orthorhombic LiVO3 [#29], metal: Al, role: cathode / r2SCAN+U / mean Al half-cell voltage on discharge to 1.5 V: 1.93 V / Al storage capacity down to 1.5 V: 353 mAh/g / ΔV/V (Al half-cell, discharged to 1.5 V): -7 %
CaLaIn4 [Imm2], -1% uniaxial strain along [100] / r2SCAN / cell volume per atom: 27.8 Å³ per atom